Computed values

| formula | symmetry | functional | result |
|---|---|---|---|
| monoclinic AuMg₂Sr₈ | C2/m | r²SCAN | energy above the hull (EAH) 64 meV/atom; cohesive energy Ec 2.06 eV atom⁻¹; density of states at the Fermi energy 0.99 per eV per atom; unrenormalized Sommerfeld coefficient γ0 25.6 mJ/(mol K²); ρ 3.33 g/cm3; energy of formation including the spin-orbit interaction -0.132 eV atom⁻¹ |
| monoclinic ZnMg₂Ba₂ | C2/c | r²SCAN | energy above the hull (EAH) 49 meV/atom; cohesive energy Ec 1.88 eV atom⁻¹; density of states at the Fermi energy 0.77 per eV per atom; unrenormalized Sommerfeld coefficient γ0 9.10 mJ/(mol K²); ρ 3.69 g/cm3 |
| monoclinic CuCeKCl₆ | C2/c | r2SCAN+rVV10 | energy above the hull (EAH) 78 meV/atom; cohesive energy Ec 3.86 eV atom⁻¹; density of states at the Fermi energy 1.08 per eV per atom; unrenormalized Sommerfeld coefficient γ0 22.95 mJ/(mol K²); ρ 2.91 g/cm3 |
| tetragonal Ga₂CuRh | I-4m2 | r²SCAN | energy above the hull (EAH) 55 meV/atom; cohesive energy Ec 4.16 eV atom⁻¹; density of states at the Fermi energy 0.23 per eV per atom; unrenormalized Sommerfeld coefficient γ0 2.12 mJ/(mol K²); ρ 9.45 g/cm3 |
| CoIr5Al6 | Cmmm | r²SCAN | energy above the hull (EAH) 0.0 meV/atom; cohesive energy Ec 6.13 eV atom⁻¹; density of states at the Fermi energy 0.17 per eV per atom; unrenormalized Sommerfeld coefficient γ0 4.9 mJ/(mol K²); ρ 12.43 g/cm3; energy of formation including the spin-orbit interaction -0.948 eV atom⁻¹ |
| tetragonal VHfGe | P4/nmm | r²SCAN | energy above the hull (EAH) 0.0 meV/atom; cohesive energy Ec 5.67 eV atom⁻¹; density of states at the Fermi energy 0.40 per eV per atom; unrenormalized Sommerfeld coefficient γ0 2.85 mJ/(mol K²); ρ 10.14 g/cm3; energy of formation including the spin-orbit interaction -0.696 eV atom⁻¹ |
| tetragonal Au₂ThSi₂ | I4/mmm | r²SCAN | energy above the hull (EAH) 2 meV/atom; cohesive energy Ec 5.00 eV atom⁻¹; density of states at the Fermi energy 0.30 per eV per atom; unrenormalized Sommerfeld coefficient γ0 3.50 mJ/(mol K²); ρ 11.83 g/cm3; energy of formation including the spin-orbit interaction -0.594 eV atom⁻¹ |
| orthorhombic GaIr₄Ta₃ | Pmmm | r²SCAN | energy above the hull (EAH) 70 meV/atom; cohesive energy Ec 7.49 eV atom⁻¹; density of states at the Fermi energy 0.60 per eV per atom; unrenormalized Sommerfeld coefficient γ0 11.28 mJ/(mol K²); ρ 18.54 g/cm3; energy of formation including the spin-orbit interaction -0.592 eV atom⁻¹ |